Q: What does SevenNet-0+D3(BJ) (machine-learned potential) give for rhombohedral LiAg3TiSeS3 (R3m) (remark: doubtful: the cell and its end members may not have kept one structure)?
A: The ΔH_mix relative to LiAg3TiSe4 (P-43m) and LiAg3TiS4 (P-43m) is -9.57 meV atom⁻¹.